[DFT-r2SCAN] calcium rhodium phosphide CaRh₂P₂ [I4/mmm]: minimum P–P interatomic distance = 2.24 Å, NN Rh–P separation = 2.39 Å, NN Ca–P separation = 3.05 Å
[DFT-r2SCAN] Ca-Pd-Sn compound CaPdSn₆ [Amm2]: NN Pd–Sn separation = 2.81 Å, minimum Sn–Sn interatomic distance = 3.04 Å, NN Ca–Sn separation = 3.34 Å